DFT results

r2SCAN predicts that Zr9Mo4Ir (P63/mmc, No. 194) has an intraband plasma frequency of 2.09 eV, an rms electron group velocity at EF of 2.00 ×10⁵ m/s, an interconnect figure of merit ρλ of 24.7 ×10⁻¹⁶ Ω m², a minimum plasma energy ħω_p of 2.07 eV, a max. plasma freq. of 2.14 eV and a resistivity scaling figure of merit ρλ for the best axis of 24.7 ×10⁻¹⁶ Ω m².
r2SCAN predicts that LaGdOs2P2O2 (P4mm, No. 99) has an intraband plasma frequency of 2.75 eV, an rms electron group velocity at EF of 5.08 ×10⁵ m/s, an interconnect figure of merit ρλ of 35.2 ×10⁻¹⁶ Ω m², a minimum plasma energy ħω_p of 0.33 eV, a max. plasma freq. of 3.36 eV and a resistivity scaling figure of merit ρλ for the best axis of 23.6 ×10⁻¹⁶ Ω m².
r²SCAN+rVV10 gives Ti2SbSe6 (C2/m) an intraband plasma frequency of 1.86 eV, an rms electron group velocity at EF of 3.70 ×10⁵ m/s, an interconnect figure of merit ρλ of 55.3 ×10⁻¹⁶ Ω m², a minimum plasma energy ħω_p of 0.58 eV, a max. plasma freq. of 2.53 eV and a resistivity scaling figure of merit ρλ for the best axis of 31.9 ×10⁻¹⁶ Ω m².
r2SCAN gives Sr3Ni4Al2 (C2/m, No. 12) an intraband plasma frequency of 3.52 eV, an rms electron group velocity at EF of 4.12 ×10⁵ m/s, an interconnect figure of merit ρλ of 17.8 ×10⁻¹⁶ Ω m², a minimum plasma energy ħω_p of 1.84 eV, a max. plasma freq. of 4.87 eV and a resistivity scaling figure of merit ρλ for the best axis of 10.8 ×10⁻¹⁶ Ω m².
r2SCAN predicts that Ca2Ni3AlSi4 (P-4m2, No. 115) has an intraband plasma frequency of 4.93 eV, an rms electron group velocity at EF of 6.08 ×10⁵ m/s, an interconnect figure of merit ρλ of 12.6 ×10⁻¹⁶ Ω m², a minimum plasma energy ħω_p of 3.67 eV, a max. plasma freq. of 5.46 eV and a resistivity scaling figure of merit ρλ for the best axis of 10.5 ×10⁻¹⁶ Ω m².
r2SCAN predicts that Sr2Pt4AgSi3 (P-4m2) has an intraband plasma frequency of 4.39 eV, an rms electron group velocity at EF of 5.50 ×10⁵ m/s, an interconnect figure of merit ρλ of 14.9 ×10⁻¹⁶ Ω m², a minimum plasma energy ħω_p of 3.15 eV, a max. plasma freq. of 4.89 eV and a resistivity scaling figure of merit ρλ for the best axis of 11.9 ×10⁻¹⁶ Ω m².
r2SCAN gives Rh2In3 (Immm) an intraband plasma frequency of 5.70 eV, an rms electron group velocity at EF of 7.82 ×10⁵ m/s, an interconnect figure of merit ρλ of 12.5 ×10⁻¹⁶ Ω m², a minimum plasma energy ħω_p of 4.42 eV, a max. plasma freq. of 6.55 eV and a resistivity scaling figure of merit ρλ for the best axis of 9.15 ×10⁻¹⁶ Ω m².
r2SCAN gives LaCuAgSn2 (I-4m2, No. 119) an intraband plasma frequency of 4.27 eV, an rms electron group velocity at EF of 7.58 ×10⁵ m/s, an interconnect figure of merit ρλ of 21.2 ×10⁻¹⁶ Ω m², a minimum plasma energy ħω_p of 4.10 eV, a max. plasma freq. of 4.36 eV and a resistivity scaling figure of merit ρλ for the best axis of 19.9 ×10⁻¹⁶ Ω m².
r2SCAN gives La3Cu4Zn4 (Immm, No. 71) an intraband plasma frequency of 3.46 eV, an rms electron group velocity at EF of 3.75 ×10⁵ m/s, an interconnect figure of merit ρλ of 16.6 ×10⁻¹⁶ Ω m², a minimum plasma energy ħω_p of 3.02 eV, a max. plasma freq. of 4.01 eV and a resistivity scaling figure of merit ρλ for the best axis of 13.0 ×10⁻¹⁶ Ω m².
r2SCAN gives MgZrSb (P4/nmm, No. 129) an intraband plasma frequency of 2.97 eV, an rms electron group velocity at EF of 5.86 ×10⁵ m/s, an interconnect figure of merit ρλ of 33.3 ×10⁻¹⁶ Ω m², a minimum plasma energy ħω_p of 0.80 eV, a max. plasma freq. of 3.60 eV and a resistivity scaling figure of merit ρλ for the best axis of 22.8 ×10⁻¹⁶ Ω m².
r²SCAN+rVV10 predicts that KBi2 (Fd-3m, No. 227) has an intraband plasma frequency of 6.82 eV, an rms electron group velocity at EF of 12.6 ×10⁵ m/s and an interconnect figure of merit ρλ of 13.9 ×10⁻¹⁶ Ω m².
r2SCAN gives Nb3Ru3Ge2Si (P31m, No. 157) an intraband plasma frequency of 2.78 eV, an rms electron group velocity at EF of 2.67 ×10⁵ m/s, an interconnect figure of merit ρλ of 18.0 ×10⁻¹⁶ Ω m², a minimum plasma energy ħω_p of 1.95 eV, a max. plasma freq. of 3.96 eV and a resistivity scaling figure of merit ρλ for the best axis of 9.40 ×10⁻¹⁶ Ω m².
r2SCAN predicts that YBi2SbO8 (Cmmm) has an intraband plasma frequency of 2.01 eV, an rms electron group velocity at EF of 3.77 ×10⁵ m/s, an interconnect figure of merit ρλ of 47.9 ×10⁻¹⁶ Ω m², a minimum plasma energy ħω_p of 0.85 eV, a max. plasma freq. of 2.53 eV and a resistivity scaling figure of merit ρλ for the best axis of 30.2 ×10⁻¹⁶ Ω m².
r2SCAN gives Tm2Ni3Si5 (Ibam, No. 72) an intraband plasma frequency of 3.36 eV, an rms electron group velocity at EF of 5.09 ×10⁵ m/s, an interconnect figure of merit ρλ of 24.0 ×10⁻¹⁶ Ω m², a minimum plasma energy ħω_p of 2.70 eV, a max. plasma freq. of 3.72 eV and a resistivity scaling figure of merit ρλ for the best axis of 19.5 ×10⁻¹⁶ Ω m².
r²SCAN+U predicts that EuWF6 (C2/m, No. 12) has an intraband plasma frequency of 0.50 eV, an rms electron group velocity at EF of 0.49 ×10⁵ m/s, an interconnect figure of merit ρλ of 115 ×10⁻¹⁶ Ω m², a minimum plasma energy ħω_p of 0.14 eV, a max. plasma freq. of 0.61 eV and a resistivity scaling figure of merit ρλ for the best axis of 80.1 ×10⁻¹⁶ Ω m².
r²SCAN+rVV10 predicts that SnSbTe2 (P4/mmm, No. 123) has an intraband plasma frequency of 6.63 eV, an rms electron group velocity at EF of 9.30 ×10⁵ m/s, an interconnect figure of merit ρλ of 11.7 ×10⁻¹⁶ Ω m², a minimum plasma energy ħω_p of 6.56 eV, a max. plasma freq. of 6.76 eV and a resistivity scaling figure of merit ρλ for the best axis of 11.7 ×10⁻¹⁶ Ω m².